{"compound": "YCd4O(BO3)3", "space_group": "Cm", "method": "DFT (PBE)", "enthalpy of formation [eV per atom]": -2.02}